Computed values

Formula, Symmetry, Theory, Result, experimental value
zinc-blende lithium iodide, -, r2SCAN+rVV10, formation energy per atom -1.36 eV per atom, "LiI (cubic, Fm-3m): formation enthalpy -270.3 kJ/mol (298 K)"
Zr4CON2, Pmmm, DFT-PBE, density 7.04 g/cm³; energy relative to competing phases 33 meV/atom; atomisation energy per atom 7.52 eV per atom; density of states at the Fermi level 0.37 per eV per atom, -
Li2SeCl6, P312, time-dependent LDA, position of the main maximum of −Im(1/ε) in TD-DFT 21.5 eV, -
Mn2Co3NiGe2, I-42d, DFT-r2SCAN, formation energy per atom -0.30 eV per atom, -